Simulation summary

crystal  symmetry  case  theory  remark  result
RuSiV  F-43m, cubic  -  r2SCAN  without LO-TO splitting  highest Γ-point phonon frequency 283 cm⁻¹
Nb2Ti  P-3m1, trigonal  keeping the TiW2 lattice  LDA  -  DOS near E_F (about ±0.2 eV) 1.309 states/eV per atom; average Fermi velocity 2.990 10⁵ m/s